Computed values

Cu3F8 in P21/c, #14 by r2SCAN => theoretical band gap Eg 0.63 eV
GaGeTi6 in P-6m2, #187 by r2SCAN => real part of the dielectric function at 633 nm 3.6, imaginary part of the dielectric function at 633 nm 23
CsI3Yb in Pnma, #62 by r2SCAN+rVV10 => cesium electric field gradient (Vzz) 2.46 ×10²¹ V/m², asymmetry parameter of the electric field gradient at Cs 0.27, Cs NQCC (absolute value) 0.204 MHz, Cs NQR frequency ν_NQR (highest line) 0.043 MHz, ytterbium electric field gradient (Vzz) -1.21 ×10²¹ V/m², asymmetry parameter of the electric field gradient at Yb 0.66
Bi9O26Si6 in P1, #1 by r2SCAN => conduction-band effective mass at 3° from the c axis 2.4 m_0, electron effective mass at 7° from the normal to the ac plane 18 m_0, effective mass of electrons at an angle of 6° to the crystallographic a axis 19 m_0